{"formula": "tetragonal FeMgLa2Ca", "sg": "P4/mmm", "xc": "r2SCAN", "net spin moment [μB per atom]": 0.00}
{"formula": "hexagonal SnInCa", "sg": "P63mc", "xc": "r2SCAN", "net spin moment [μB per atom]": 0.00}
{"formula": "tetragonal Sc3C4", "sg": "I4/m", "xc": "PBEsol", "net spin moment [μB per atom]": 0.00}
{"formula": "Zn2Ni3SbO8", "sg": "P4332", "xc": "r2SCAN", "net spin moment [μB per atom]": 0.00}
{"formula": "monoclinic Pu2PdLi3Se6", "sg": "C2/m", "xc": "r2SCAN", "net spin moment [μB per atom]": 0.00}
{"formula": "tetragonal Al3Ni4V", "sg": "P4/mmm", "xc": "r2SCAN", "net spin moment [μB per atom]": 0.00}
{"formula": "trigonal PaTlLiCl6", "sg": "P-31c", "xc": "r²SCAN+rVV10", "net spin moment [μB per atom]": 0.11}
{"formula": "triclinic Sc8MgSiS10", "sg": "P-1", "xc": "r2SCAN", "net spin moment [μB per atom]": 0.00}
{"formula": "tetragonal Zn2CdMgSe4", "sg": "I-4", "xc": "r2SCAN", "net spin moment [μB per atom]": 0.00}
{"formula": "orthorhombic U2NiLiS5", "sg": "Cmc21", "xc": "r2SCAN", "net spin moment [μB per atom]": 0.00}
{"formula": "Mn2Ru3Pt2Ni3", "sg": "P4/mmm", "xc": "AM05", "net spin moment [μB per atom]": 0.62}
{"formula": "cubic WScBaKO6", "sg": "F-43m", "xc": "PBEsol", "net spin moment [μB per atom]": 0.00}
{"formula": "hexagonal gadolinium trichloride", "xc": "r2SCAN", "remark": "the magnetic order is undecided", "net spin moment [μB per atom]": 1.75, "observed": "saturation moment per atom = 1.75 μB"}
{"formula": "monoclinic Ti2MnS6", "sg": "C2/m", "xc": "r²SCAN+rVV10", "net spin moment [μB per atom]": 0.00}
{"formula": "triclinic CrVCa2F10", "sg": "P-1", "case": "6 GPa", "xc": "AM05", "net spin moment [μB per atom]": 0.36}
{"formula": "monoclinic Al2Si2O7", "sg": "P21/c", "xc": "r2SCAN", "net spin moment [μB per atom]": 0.00}
{"formula": "rhombohedral Cs2GeTe3O12", "sg": "R-3m", "xc": "HSE06", "net spin moment [μB per atom]": 0.00}
{"formula": "monoclinic Sn2WTi", "sg": "P21/m", "xc": "r2SCAN", "net spin moment [μB per atom]": 0.00}
{"formula": "orthorhombic IrCr2FeO8", "sg": "Cmmm", "xc": "r²SCAN+U", "net spin moment [μB per atom]": 0.14}
{"formula": "tetragonal CoCaAs", "sg": "P4/nmm", "xc": "r2SCAN", "net spin moment [μB per atom]": 0.00}
{"formula": "La5Pd2Ge", "sg": "I4/mcm", "xc": "r2SCAN", "net spin moment [μB per atom]": 0.05}
{"formula": "(11-20) hexagonal AgNi2Co3 surface", "sg": "P-6m2", "case": "film 5.1 angstroms in thickness", "xc": "HISS", "remark": "doubtful: the cells may be in different spin or electronic states, so their differences needn't come from the stated change", "net spin moment [μB per atom]": 1.32}
{"formula": "Sr3Sc3Sb4", "sg": "P21/m", "xc": "r2SCAN", "remark": "the magnetic order is undecided", "net spin moment [μB per atom]": 0.00}
{"formula": "(100) tetragonal GaCoFe surface", "sg": "I4mm", "case": "film 7.1 angstroms in thickness", "xc": "BEEF-vdW", "net spin moment [μB per atom]": 1.29}